DFT results

crystal  symmetry  system  method  remark  result
BaFe4Sb2O12  I4/m  -  DFT (r2SCAN)  -  mean combined spin moment of each Fe atom and the polarization it induces 4.84 Bohr magnetons
Hg2PBr  Pmma  -  r²SCAN+rVV10  -  valence-band density-of-states effective mass 1.4 mₑ; effective density of states for holes at T = 300 K 4.2e+19 cm⁻³; energy separation ΔE to the next valence band 0.08 eV
cubic cesium strontium chloride  -  electron transport  HSE06 + SOC  -  peak thermoelectric power factor per relaxation time at 300 K 2.7 ×10¹⁰ W/(m K² s); peak thermoelectric power factor per relaxation time at 600 K 7.4 ×10¹⁰ W/(m K² s); peak thermoelectric power factor per relaxation time at 900 K 13 ×10¹⁰ W/(m K² s)
AgAlF5  Immm  -  DFT (r2SCAN)  -  a-axis hole effective mass 1.4 mₑ; effective hole mass parallel to b 6.3 mₑ
CrSb2S6  C2/m  -  r²SCAN+rVV10  -  EFG Vzz (Cr) -0.64 ×10²¹ V/m²; η of the EFG at Cr 0.35; size of the Cr NMR quadrupolar coupling CQ 2.30 MHz; highest-frequency Cr NQR line 1.18 MHz; EFG Vzz (Sb) -2.87 ×10²¹ V/m²; η of the EFG at Sb 0.79
NbAg7  Fm-3m  -  DFT (r2SCAN)  -  theoretical Eg 0.00 eV
NaAg2CeCl8  P2/m  -  r²SCAN+rVV10  -  density of states effective mass for electrons 7.6 mₑ; conduction band effective density of states Nc at 300 K 5.3e+20 cm⁻³; splitting between the lowest CB and the next like-spin CB 0.35 eV; hole effective mass mh* 4.2 mₑ; valence-band density-of-states effective mass 6.5 mₑ; effective density of states for holes at T = 300 K 4.2e+20 cm⁻³
BiMg2AlO6  R3  -  hybrid DFT (HSE06)  -  theoretical Eg 3.06 eV
ZrPd5Al4  P4/mmm  -  DFT (r2SCAN)  -  400–700 nm absorption cross section per volume of a sphere in water in the small-particle limit 31 μm²/μm³; 700–1350 nm absorption cross section per volume of a sphere in water in the small-particle limit 3.8 μm²/μm³
Li3Te2  C2/m  -  DFT (r2SCAN)  -  crystal density 3.58 g/cm³; decomposition energy (negative if stable) 67 meV per atom; E_coh 2.86 eV/atom
Y2ZnBi4  P-4m2  -  r²SCAN+rVV10  -  average Bader charge of Y 1.64 e; average Bader charge of Zn -0.11 e; average Bader charge of Bi -0.79 e
Cs3Na2ScF9  P-3m1  -  hybrid DFT (HSE06)  -  largest magnitude of the magnetisation integrated over one F-centred atomic sphere 0.34 Bohr magnetons
YCoIrGe2  I-4m2  -  DFT (r2SCAN)  -  EFG Vzz (Ge) 4.95 ×10²¹ V/m²; η of the EFG at Ge 0.68; size of the Ge NMR quadrupolar coupling CQ 23.4 MHz; highest-frequency Ge NQR line 3.76 MHz
BaCu  R-3m  -  r²SCAN+rVV10  -  average Bader charge of Ba 0.74 e; average Bader charge of Cu -0.74 e
Ga4N3As  P3m1  -3% uniaxial strain along [1-100]  DFT (PBEsol)  -  lowest zone-centre optic mode frequency (negative when imaginary) 44.61 cm-1
Hf4CoAg  P4/mmm  -  rMS-RPBEl  -  density of states within about 0.2 eV of the Fermi energy 0.593 states/eV per atom; spin polarization near EF 0.23 %; largest local spin magnetic moment μ_spin 1.249 Bohr magnetons
NiGe3Se2Te2  Cm  in the SnGe3Se2Te2 lattice  DFT (r2SCAN)  without LO-TO splitting  highest Γ-point phonon frequency 228 cm-1
Sr2AlRuO6  Fm-3m  bands: r2scan  constrained RPA (on r²SCAN's bands without spin)  -  on-site Coulomb repulsion U in the frontier d bands from constrained RPA 2.9 eV; JH (cRPA, frontier d bands) 0.23 eV; cRPA U/W ratio of the frontier d bands 2.13; ion-to-ion electron-transfer cost over the orbitals' spread due to hopping 2.67
Pt3PdNi4  Pmm2  -  DFT (PBEsol)  -  density of states within about 0.2 eV of the Fermi energy 1.579 states/eV per atom; spin polarization near EF -49.93 %; largest local spin magnetic moment μ_spin 0.762 Bohr magnetons
Zn8AlGa  C2/m  (001) in-plane biaxial strain of -0.5%  DFT (PBEsol)  -  average volume per atom 14.6 Å^3/atom
BaMnF5  P212121  -  the RPA on the spins' coupling (on r²SCAN+U's orbitals)  too small to rank the orders  RPA energy gain of ferromagnetic over antiparallel alignment -1 meV per magnetic atom
Sr2NiPd4Sb3  P-4m2  -  DFT (r2SCAN)  -  mean Sr Bader volume 19.0 Å³; mean Ni Bader volume 16.6 Å³; mean Pd Bader volume 22.3 Å³; mean Sb Bader volume 25.6 Å³
Y4Ni3Cu (001) surface  Pmm2  outermost layer Y, subsurface Ni, Ni, Y and Y and, on the other side, outermost layer Y, subsurface Ni  DFT (r2SCAN)  -  avg. surface energy γs 0.99 J/m2; mean surface stress (fxx + fyy)/2 (tension positive) 1.5 N/m
Cu3Be2O5  P42/mmc  -  r²SCAN+U  -  largest altermagnetic splitting between spin-up and spin-down bands 0.97 eV; mean altermagnetic band splitting 0.339 eV